| Formula | Symmetry | Method | Remark | Result |
|---|---|---|---|---|
| Co6CuAg | Pmm2 | PBEsol | another spin order may be lower | magnetic moment 10.07 μB per formula unit |
| trirutile NiTa2O6 | - | r2SCAN+U | - | total magnetic moment 0.00 μB per formula unit |
| Cs2KPtO2 | Pnnm | r2SCAN+rVV10 | - | total magnetic moment 1.00 μB per formula unit |
| K2MgSnI6 | R3 | r2SCAN+rVV10 | - | total magnetic moment per formula unit 0.00 μB |
| BaPd2Pb2 | C2/m | r²SCAN | - | total magnetization per formula unit 0.00 Bohr magnetons |
| Mn2Pd3Au3 | Immm | r²SCAN | - | net moment 8.74 μB/formula unit |
| Cu3O3F | P-1 | r²SCAN | - | total spin moment 0.00 μB per formula unit |
| AlTa3O9 | P-6c2 | r²SCAN | - | total spin moment 0.00 μB/formula unit |
| RbSc15Te16 | P-3m1 | r2SCAN+rVV10 | - | total magnetic moment 0.00 μB per formula unit |
| MoV3Se8 | C2/m | PBEsol | another spin order may be lower | magnetic moment 3.31 μB per formula unit |
| SrAg2Si2 | I4/mmm | r²SCAN | - | total magnetization per formula unit 0.00 Bohr magnetons |
| Bi2Ge2Se5 | P-3m1 | HSEsol | - | total magnetic moment per formula unit 0.00 μB |
| Mn4Al3 | C2/m | r²SCAN | - | total magnetic moment 0.00 μB per formula unit |
| Rh5Co | P-3m1 | PBEsol+SOC | - | net moment per formula unit 1.89 μB |
| YbLuCo4 | I-4m2 | PBEsol+SOC | 4f moments left out; another spin order may be lower | magnetic moment 4.31 μB per formula unit |
| LiGd3GeS7 | P63 | PBE+U | another spin order may be lower | total magnetic moment per formula unit 21.0 μB |
| CrNi6Zn3 | P21/m | r²SCAN | - | total spin moment 0.00 μB/formula unit |
| CsCl-type FeCo | - | SCAN | - | total magnetic moment 4.76 μB per formula unit |
| Cs3TlCl4 | Pm-3m | r²SCAN | - | total magnetization per formula unit 0.00 Bohr magnetons |
| RhPt2Cu | P4/mmm | r²SCAN | - | magnetic moment per formula unit 1.83 μB |
| La2FeCoSn2N2 | P-4m2 | SOGGA | another spin order may be lower | magnetic moment per formula unit 2.95 μB |
| Y5MgCo2 | Immm | r²SCAN | - | magnetic moment 0.00 μB per formula unit |
| Ca3Zr2Bi3 | P63/mcm | r2SCAN+rVV10 | - | magnetic moment 0.00 μB/formula unit |
| ZrMo2O5 | P1 | r²SCAN | the magnetic order is undecided | magnetic moment per formula unit 0.2 μB |